Cu$_2$CdSiSe$_4$ (103) (I$\bar{4}$2m), outermost layer Se, subsurface Si, from the bulk band edges / hybrid DFT (HSE06) / surface ionization potential: 5.74 eV
K2HF (R-3m), (10-10) surface, 6.7 Å film / HISS / surface ionization potential: 3.73 eV
HfZrTi$_2$Se$_8$ (C2/m), 2D sheet, 2 layers / r2SCAN+D3(BJ) / surface ionization potential: 5.59 eV
Ca$_2$Sb$_2$O$_2$Se$_3$ (110) (C2/m), outermost layer Se, subsurface SbO, from the bulk band edges / DFT (r2SCAN) / surface ionization potential: 4.25 eV
Sr$_3$AlN$_3$ (001) (P2$_1$/c), outermost layer Sr, subsurface N, from the bulk band edges / DFT (r2SCAN) / surface ionization potential: 2.28 eV
monoclinic Ag$_3$VO$_4$ (11$\bar{1}$) / DFT (r2SCAN) / surface ionization potential: 5.75 eV
Gd$_2$TiO$_5$ (210) (Pnma), outermost layer 3 O, subsurface O, from the bulk band edges / hybrid DFT (HSE06) / surface ionization potential: 7.19 eV
Mg$_4$Te$_3$Se (001) (P$\bar{4}$m2), outermost layer half a layer of Mg, subsurface Te, Mg, Te, Mg and Te, from the bulk band edges / hybrid DFT (HSE06) / surface ionization potential: 7.49 eV
Ca$_3$InN$_3$ (111) (Cmcm), outermost layer Ca, subsurface CaN, from the bulk band edges / hybrid DFT (HSE06) / surface ionization potential: 3.14 eV
Ba$_3$SrSb$_2$O$_9$ (001) (P$\bar{1}$) / DFT (r2SCAN) / surface ionization potential: 3.74 eV
scheelite-type LuVO$_4$ (112), outermost layer O, subsurface 2 O, from the bulk band edges / hybrid DFT (HSE06) / surface ionization potential: 8.49 eV
Mg$_2$InTaO$_6$ (11$\bar{2}$0) (R3), outermost layer 2 O, subsurface O, from the bulk band edges / DFT (r2SCAN) / surface ionization potential: 7.66 eV